r²SCAN+rVV10 predicts that C5H6O2N2 in Ibam, #72 has a unit cell volume of 1027 Å³ and a number of formula units Z of 8.
r2SCAN meta-GGA predicts that Mg2NbB6 in P6/mmm, #191 has a conventional cell volume of 83.70 Å³ and a number of formula units Z of 1.
PET-OMAD-S (machine-learned potential) gives 8H-zinc monosulfide in P6_3mc, #186 a volume of the conventional unit cell of 307.6 Å³ and a number of atoms in the cell of 16.
GAM predicts that Li2LaGaO4 in I-42m, #121 has a cell volume of 197.3 Å³ and a number of atoms in the cell of 16.
r²SCAN+rVV10 gives AsOF in Pna2_1, #33 a unit cell volume of 194.8 Å³, a number of formula units Z of 4 and a volume per atom of 16.23 Å³.
DFT (PBE) predicts that B2 MgY has a unit-cell volume (Z = 1) of 54.91 Å³.
RPBE predicts that PbSi5 in P3m1, #156 has a unit cell volume (6 atoms) of 143.4 Å³ and a volume per atom of 23.90 Å³.
rev-vdW-DF2 predicts that V2H (divanadium hydride) in C2/m, #12 has a volume of the unit cell (6 atoms) of 56.96 Å³.
DFT (PBEsol) gives GaAl3N4 in P-4m2 a conventional cell volume of 85.59 Å³ and a number of atoms in the cell of 8.
OFR2 predicts that WAl4 in I4/m has a volume of the unit cell of 149.9 Å³ and a number of formula units Z of 2.
r2SCAN meta-GGA gives ZnSnAsSb in I212121 a unit cell volume (Z = 4) of 453.7 Å³.
DFT (PBE) predicts that TiTaO4 in I-4m2 has a volume of the conventional unit cell (Z = 2) of 152.6 Å³ and a volume per atom of 12.72 Å³.
DFT (PBEsol) predicts that PdNi5 in C2/m has a cell volume of 134.1 Å³, a number of formula units Z of 2 and a volume per atom of 11.18 Å³.
r²SCAN+U+rVV10 gives C14H30CoN2O16 in P-1, #2 a cell volume (Z = 1) of 506.5 Å³.
r²SCAN+rVV10 predicts that nevskite (BiSe) in P-3m1 has a unit-cell volume of 360.6 Å³, a number of atoms in the cell of 12 and a volume per atom of 30.05 Å³.
r²SCAN+U+rVV10 gives TiTaF7 in Pnnm, #58 a unit cell volume (36 atoms) of 468.7 Å³.